compound	symmetry	method	unit cell volume [Å³]	number of formula units Z
ZnGe$_2$HfO$_5$	P3m1	rev-vdW-DF2	135.5	1